DFT results

Sc4CoNi [C2/c, no. 15]; r2SCAN meta-GGA; energy above hull 67 meV/atom; cohesive energy 4.45 eV/atom; states at Fermi level 0.76 per eV per atom; unenhanced Sommerfeld coefficient 10.68 mJ/(mol K²); density 4.27 g/cm³
La2BiNiO6 [P21/c, no. 14]; r²SCAN+U; energy above hull 100 meV/atom; states at Fermi level 0.07 per eV per atom; unenhanced Sommerfeld coefficient 1.8 mJ/(mol K²); density 7.63 g/cm³; formation energy with spin-orbit coupling -2.420 eV/atom